Calculated properties

- Cu2Sb with Co on 6 of 16 Cu sites and Ga on 2 of 8 Sb sites: DFT-r2SCAN (remark: it fails the test of stability) volume change on forming from the elements -11.54 %, heat of formation 0.0621 eV/atom, energy above competing phases 0.1439 eV/atom